Computed values

We ran r2SCAN meta-GGA on LiPu2S3 (Immm) and found that its shortest Li–S distance is 2.81 Å and its shortest Pu–S distance is 2.81 Å.
When Hf2Ni2Cu3 (C2/m) is calculated with r2SCAN meta-GGA, the L* is 78, the CIE 1976 a* coordinate is 1, the CIELAB b* (+ yellow, − blue) is 2 and the CIE 1976 a,b chroma is 2.
When the point defect S(Si) in monoclinic Cu2SiS3 (growth conditions most conducive to defect formation) is calculated with r2SCAN with HSE06 band edges, the defect formation energy of the -2 charge state for E_F at the valence band edge is 6.46 eV.
When V10CoNi (C2/m) is calculated with DFT-LDA (remark: doubtful: it includes the strain energy of another functional's geometry), the ΔE_f is -0.08 eV/atom.
We ran r2SCAN+rVV10 on CsAgBrF (P63mc) and found that its energy above the convex hull is 44 meV/atom, its E_coh per atom is 3.21 eV/atom and its volumetric mass density is 4.80 g/cc.
When Sc2Ir3Si (P63/mmc) is calculated with r2SCAN meta-GGA, the ΔE_f is -1.06 eV/atom.
When V5Mn2Zn3 (P4/mmm) is calculated with r2SCAN meta-GGA, the volumetric mass density is 6.95 g/cc, the energy relative to the most stable decomposition products is 50 meV/atom, the E_coh per atom is 3.52 eV/atom and the density of states at the Fermi level is 0.53 per eV per atom.
When La4B4Cl5 (C2/m) is calculated with r2SCAN meta-GGA, the average volume per atom is 22.2 Å³ per atom.
We ran r2SCAN+rVV10 on Ba6Pt2Cu (C2/m) and found that its energy above the convex hull is 56 meV/atom, its E_coh per atom is 3.72 eV/atom, its volumetric mass density is 5.25 g/cc and its formation energy E_f calculated with spin–orbit coupling (SOC) is -0.387 eV/atom.
We ran r2SCAN+rVV10 on W2MoSe2S4 (P3m1) and found that its energy above the convex hull is 20 meV/atom, its E_coh per atom is 5.34 eV/atom, its volumetric mass density is 7.10 g/cc and its formation energy E_f calculated with spin–orbit coupling (SOC) is -0.825 eV/atom.
We ran DFT-LDA on MgHfNi4 (F-43m) and found that its average volume per atom is 12.4 Å³ per atom.
We ran r2SCAN meta-GGA on Ca2Zr7O16 (R-3) (temperature: 300 K) and found that its lattice contribution to the thermal conductivity parallel to a is 4.7 W m-1 K-1, its lattice thermal conductivity along the b axis is 4.7 W m-1 K-1 and its lattice part of the thermal conductivity along c is 4.5 W m-1 K-1.
We ran r2SCAN meta-GGA on CuFeCrTe4 (P4122) and found that its μ_Cu is -0.06 Bohr magnetons.
We ran r2SCAN+rVV10 with HSE06 band edges on the point defect V(H) in C7H14N2O4 (P-1) (Wyckoff site 2i, x = -0.01, y = 0.18, z = 0.97) and found that its number of unpaired electrons (q = +1) is 0.00, its number of unpaired electrons (q = 0) is 1 and its number of unpaired electrons (q = -1) is 0.00.
We ran r2SCAN+rVV10 on the TaN(11-20) [P-62m]/pyrite-type PdSb2(100) interface and found that its shortest nearest-neighbour distance across the interface is 2.10 Å.
We ran r2SCAN meta-GGA on TaV2PtN (P4/mmm) and found that its Ta 5d orbital occupancy per atom is 3.7, its centroid of the occupied Ta 5d PDOS (E_F = 0) is -3.43 eV, its V 3d orbital occupancy per atom is 3.7, its centroid of the occupied V 3d PDOS (E_F = 0) is -2.19 eV, its Pt 5d orbital occupancy per atom is 8.9 and its centroid of the occupied Pt 5d PDOS (E_F = 0) is -4.06 eV.
We ran r2SCAN+rVV10 on SnO2-terminated cubic perovskite-type BaSnO3(001) with an Ir(111) overlayer (remark: this method failed a lab check: a work of adhesion's change between two substrates) and found that its W_sep is 1.89 J/m^2, its W_adh (upper limit 2 × metal surface energy) is 1.89 J/m^2 and its Young contact angle θ_Y is 110 deg.
We ran HSE06 hybrid DFT on the point defect Co(Mg) in BaMgBiF (P4/nmm) and found that its (0/−) defect level above the top of the valence band is 0.83 eV and its (0/−) defect level below the bottom of the conduction band is 0.67 eV.
When the C15 YRh2(110)/monoclinic ZrS3(001) interface is calculated with r2SCAN+rVV10, the shortest nearest-neighbour distance across the interface is 2.31 Å and the interfacial dipole is -1.23 eV.
We ran PBEsol+DMFT at 600 K with a fixed double counting on Mn3Si (trimanganese silicide) (I4/mmm) and found that its magnetic-ion share of the DMFT DOS at the gap edge where that share is smaller (0 if gapless or if a wide band sets the gap) is 0.00 % and its site-averaged persistent magnetic moment μ_Mn in DMFT is 1.85 Bohr magnetons.
When YRhGe2 (Immm) is calculated with r2SCAN meta-GGA, the Drude plasma energy ħΩ_p is 3.21 eV, the root-mean-square Fermi velocity is 5.50 ×10⁵ m/s, the ρ·λ is 27.1 ×10⁻¹⁶ Ω m², the minimum unscreened plasma frequency is 1.89 eV, the Drude plasma energy (maximum over directions) is 4.80 eV and the resistivity scaling figure of merit ρλ for the best axis is 12.7 ×10⁻¹⁶ Ω m².
When hole transport in CoAuS2 (P63/mmc) is calculated with r2SCAN + SOC (remark: The undoped crystal's own electrons and holes change the coefficient by 10 μV/K or more up to 10¹⁹ per cm³ at 600 K and up to 10²⁰ at 900 K, and the second set's often at heavier doping and lower temperature too. Those values, of which some even have their sign reversed, hang on the gap, and on giving electrons and holes the same relaxation time. r2SCAN usually makes a gap too narrow. HSE06 gives these bands a gap of 1.17 eV), the S at carrier concentration 1e+20 cm⁻³ and T = 900 K is 227 uV/K and the S at carrier concentration 1e+21 cm⁻³ and T = 900 K is 118 uV/K.
We ran r2SCAN meta-GGA on YAgSnS3 (Pnma) and found that its average net Bader charge per Ag atom is 0.35 e, its average net Bader charge per Y atom is 2.02 e, its average net Bader charge per Sn atom is 1.11 e and its average net Bader charge per S atom is -1.16 e.
When the point defect Pb(Al) in Y3Zn9Al2 (C2/m) (1-in-4 replacement) is calculated with r2SCAN meta-GGA, the unit-cell edge length a is 13.32 Å, the b-axis lattice constant is 9.554 Å, the lattice parameter c is 4.225 Å, the mean dopant–neighbour distance over the 8 closest atoms is 2.879 Å and the relative change in volume per atom is 2.800 %.
When MgFe3Cr8O16 (P-4m2) is calculated with r2SCAN+U, the d_33,max is 0.5 pC/N, the highest longitudinal piezoelectric stress constant is 0.09 C m⁻², the highest e31,f of a substrate-clamped film is 0.14 C m⁻², the d_h is 0.0 pC/N and the largest shear component of the piezoelectric tensor d_ij is 1.4 pC/N.
We ran HSE06 + SOC on n-type carriers in Ba3SrTi4O12 (I4mm) and found that its S at carrier concentration 1e+18 cm⁻³ and T = 300 K is -516 uV/K, its S at carrier concentration 1e+19 cm⁻³ and T = 300 K is -321 uV/K, its S at carrier concentration 1e+20 cm⁻³ and T = 300 K is -146 uV/K and its S at carrier concentration 1e+21 cm⁻³ and T = 300 K is -32 uV/K.
We ran r2SCAN+D3(BJ)-ATM on the Mg3Sc4Rh (110) surface (P4/mmm) (9.2 Å slab) and found that its computed bandgap is 0.00 eV.
We ran DFT-LDA on Ba2Sr4N3H3 (C2/m) (under biaxial strain of +1.5% in the (010) plane, other dimensions fixed) and found that its computed direct gap E_g,dir is 1.719 eV.
We ran r2SCAN meta-GGA on TbIrIn (P-62m) and found that its In 5p orbital occupancy per atom is 2.1 and its centroid of the occupied In 5p PDOS (E_F = 0) is -2.98 eV.
When Ti3NiPd3As4 (Pm) is calculated with r2SCAN meta-GGA, the ρλ along the worst axis is 190 ×10⁻¹⁶ Ω m².
When the point defect N(O) in CdMoTeO6 (cadmium telluromolybdate) (P-421m) (4e site (0.28, 0.78, 0.79)) is calculated with r2SCAN+rVV10 with HSE06 band edges (remark: further charges may be stable), the number of unpaired electrons (q = +3) is 2, the number of unpaired electrons (q = 0) is 1 and the number of unpaired electrons (q = -1) is 0.00.
When the point defect Ag(Zn) in Ag2Zn3F8 (C2/m) (4h site at (0, 0.26, 0.5), under the most favorable growth conditions for the defect) is calculated with r2SCAN with HSE06 band edges, the defect formation energy E^f for a mid-gap Fermi level is 0.00 eV.